DFT results

Compound & Symmetry & Functional & Energy above hull (E$_{hull}$) [meV atom⁻¹] & Cohesive energy per atom [eV/atom] & N(E$_{F}$) [per eV per atom] & Band-structure Sommerfeld coefficient γ$_{band}$ [mJ/(mol K²)] & Crystal density [g/cc] & E$_{form}$ (SOC) [eV/atom] \\
\hline
Pd7InBi2Te2 & I4/mmm & r2SCAN & 64 & 3.69 & 0.35 & 10.0 & 10 & -0.325 \\
BaPd$_{2}$SnSb & P4/nmm, no. 129 & r2SCAN & 40 & 4.00 & 0.51 & 6.05 & 7.93 & -0.787 \\